Computed values

We ran PET-OMAD-S (machine-learned potential) on trigonal MgZn₅Se₄Te₂ (P31m) and found that its lowest optical phonon at the zone centre (negative if imaginary) is 45.20 cm⁻¹.

When monoclinic Ce₂Co₂Ge₂C (C2/m) is calculated with r2SCAN meta-GGA, the largest atomic moment is 0.78 μB, the magnetisation is 0.00 T and the size of the spin polarisation at Fermi level is 0.00 %.

When hexagonal Cr₄GaC₂S (P6̄m2) is calculated with r2SCAN meta-GGA, the theoretical band gap is 0.00 eV.

We ran r2SCAN+rVV10 with HSE06 band edges on a CeO₂ (110) (Fm3̄m)/AlGaAs₂ (100) (P4̄m2) [zincblende (110)] heterostructure and found that its valence offset (film less substrate) is -2.54 eV and its conduction offset (film less substrate) is -0.81 eV.

We ran r2SCAN+rVV10 on a WN (0001) (P6̄m2)/HfMo₂ (111) (Fd3̄m) junction and found that its work of separation is 6.38 J/m², its shortest distance across is 2.51 Å and its contact potential is 0.50 eV.

When orthorhombic Mg₂CuSi (Amm2) is calculated with r2SCAN meta-GGA, the mean Bader charge (Mg) is 1.55 e, the mean Bader charge (Cu) is -1.45 e and the mean Bader charge (Si) is -1.65 e.

We ran HSE06 hybrid DFT on trigonal TlTaTeO₆ (P312) and found that its lattice thermal conductivity in its best direction at 300 K by the Boltzmann equation in HSE06 is 3.55 W/(m K).

When triclinic Mn₇V(PO₄)₁₂ (P1) is calculated with r2SCAN+U, the magnetic moment is 0.09 μB per atom.

We ran HSE06 hybrid DFT on tetragonal Cu₂AuGaSe₄ (I4̄2m) and found that its theoretical band gap is 0.00 eV.

When triclinic C₁₈H₁₈N₄O₈S₂Zn (P1̄) is calculated with r2SCAN+rVV10, the hole mass (at 4° from b) is 2.2 m_e and the hole mass (at 11° from the normal to the bc plane) is 18 m_e.

We ran r2SCAN meta-GGA on hexagonal Mg₃PdCu₂In₃ (P6̄2m) and found that its formation energy is -0.21 eV per atom.

When monoclinic MgHg₂S₃ (Cc) (ε_[010] = +2.4%, uniaxial) is calculated with B3PW91, the theoretical band gap is 1.84 eV.

When monoclinic La₂CoCu (P2₁/m) is calculated with r2SCAN meta-GGA, the resistivity times mean free path along worst axis is 32.4 ×10⁻¹⁶ Ω m².

We ran r2SCAN meta-GGA on hexagonal Nb₂Mn₃Ru (P6₃/mmc) and found that its largest spin moment within a sphere is 3.00 μB and its best other order less best altermagnet is -49 meV per magnetic atom.

When cubic PbTe₂ (Pa3̄) is calculated with r2SCAN+rVV10, the bulk over shear modulus is 5.45, the longitudinal sound speed is 2.54 km/s, the transverse sound speed is 0.97 km/s, the mean sound speed is 1.10 km/s, the Debye temperature is 98 K and the minimum lattice thermal conductivity is 0.22 W/(m K).

When tetragonal NiRh₄Pd (P4/mmm) is calculated with r2SCAN + spin-orbit coupling, the spin magnetisation is 0.48 T.

We ran r2SCAN meta-GGA on tetragonal YSc₅Mg₄ (P4/mmm) and found that its plasma frequency is 2.31 eV, its rms Fermi velocity is 2.34 ×10⁵ m/s, its resistivity times mean free path is 24.1 ×10⁻¹⁶ Ω m², its lowest plasma frequency is 1.86 eV, its highest plasma frequency is 2.51 eV and its resistivity times mean free path along best axis is 21.4 ×10⁻¹⁶ Ω m².

When tetragonal Ni₆SnS₂ (I4mm) is calculated with r2SCAN meta-GGA, the field gradient Vzz (Sn) is 0.37 ×10²¹ V/m² and the field gradient's asymmetry (Sn) is 0.08.

We ran DFT (PBEsol) on a thin (100)-oriented layer of Rh₂CoSe₆ (~9 Å thick, indexed on the ordered crystal's axes, outermost Se replaced by Te) and found that its mean distance to the nearest neighbour is 2.419 Å, its height between the outermost atoms is 8.047 Å and its distance from a replaced site to the nearest atom of the rest of the film is 2.554 Å.

We ran r2SCAN meta-GGA on β-Ca₃Al₂N₄ and found that its percent change of axes for 1 percent of volume (a) is 0.29, its percent change of axes for 1 percent of volume (b) is 0.34 and its percent change of axes for 1 percent of volume (c) is 0.38.

We ran r2SCAN meta-GGA on the (100) surface of LaAsS3 (Pna21) (ending in S over S) and found that its tensile surface stress averaged over directions is 0.2 N/m.

When Rb2Ta3Br9 (C2/m) is calculated with r2SCAN meta-GGA, the magnetic moment is 0.00 μB per atom.

We ran MACE-MPA-0 (machine-learned potential) on trigonal Mg₃HfIr₈ (P3m1) and found that its formation energy is -0.40 eV per atom.

We ran r2SCAN shifted to the HSE06 gap on orthorhombic Bi₂TiO₅ (Cmcm) and found that its onset of direct absorption at 1 per μm is 3.08 eV, its theoretical onset above band gap is 0.35 eV, its onset of direct absorption at 10 per μm is 3.42 eV, its direct absorption at 589 nm is 0.00 per μm and its efficiency of an ideal solar cell 0.5 μm thick by direct absorption is 3.6 %.